| crystal | space group | method | remark | result |
|---|---|---|---|---|
| AmFeO3 | Pnma | r2SCAN+U | - | avg. Bader vol. (Fe) 7.3 Å^3; avg. Bader vol. (Am) 16.8 Å^3; avg. Bader vol. (O) 11.7 Å^3 |
| Y8Pt3Se4S | R-3m | r²SCAN | - | mean net atomic charge of Y from Bader analysis 1.80 e; mean net atomic charge of Pt from Bader analysis -2.26 e; mean net atomic charge of Se from Bader analysis -1.50 e; mean net atomic charge of S from Bader analysis -1.58 e |
| As2BaPd2Y | P-3m1 | r²SCAN | - | modulus of rigidity (G) 35.9 GPa; modulus of elasticity 94.4 GPa; Poisson ratio 0.31; theoretical density 7.08 g cm⁻³; hydrostatic bulk modulus 80.9 GPa; universal anisotropy index (5G_V/G_R + K_V/K_R − 6) 0.46 |
| Bi2Sn2Te5 | P-3m1 | r2SCAN+rVV10 | - | modulus of rigidity (G) 18.2 GPa; modulus of elasticity 45.6 GPa; Poisson ratio 0.25; theoretical density 7.04 g cm⁻³; hydrostatic bulk modulus 28.3 GPa; universal anisotropy index (5G_V/G_R + K_V/K_R − 6) 2.1 |
| Te4Y3 | C2/m | r2SCAN+rVV10 | - | 400–700 nm absorption cross section per volume of a sphere in water in the small-particle limit 6.7 μm²/μm³; 700–1350 nm absorption cross section per volume of a sphere in water in the small-particle limit 11 μm²/μm³ |
| Ba6Bi2NS | Fm-3m | r2SCAN+rVV10 | - | electric field gradient V_zz at Ba -26.3 ×10²¹ V/m²; asymmetry parameter η of the Ba EFG tensor 0.00; abs(C_Q) for Ba 150 MHz; position of the highest-frequency peak in the barium NQR spectrum 75.1 MHz; electric field gradient V_zz at Bi 0.00 ×10²¹ V/m²; electric field gradient V_zz at N 0.00 ×10²¹ V/m² |
| Ta26.3Al3.2O70.5 glass | - | r2SCAN with HSE06's shift | a learned potential made the glass | calculated optical band gap (Tauc) 4.728 eV; index of refraction (n) for 633 nm light 2.035 |
| AgMgO7P2 | C2 | r2SCAN shifted to the HSE06 gap | - | calculated excess of the optical onset over the energy gap 0.04 eV; absorption threshold for vertical transitions at α = 10 μm⁻¹ 2.26 eV; α_direct at λ = 589 nm 0.00 per μm; ideal PCE at 0.5 μm absorber thickness (direct transitions only) 16.8 % |
| trirutile CoO6Sb2 | - | r2SCAN+U | - | heat of formation -1.64 eV atom⁻¹ |
| GeORb2SSe | C2/m | r2SCAN+rVV10 | - | ΔE_hull 27 meV/atom; cohesive energy of the solid 3.77 eV atom⁻¹; theoretical density 3.64 g cm⁻³ |
| CdO6PbSe2 | R-3 | r²SCAN | - | conduction-band effective mass 0.73 m0 |
| BiPdPt | C2/m | r²SCAN | - | bare plasma frequency ω_pl 4.77 eV; Fermi velocity v_F (rms) 6.35 ×10⁵ m/s; ρλ 14.4 ×10⁻¹⁶ Ω m²; ħω_p,min 3.85 eV; ħω_p (max) 5.40 eV; product of resistivity and electron mean free path along the most favourable axis 11.5 ×10⁻¹⁶ Ω m² |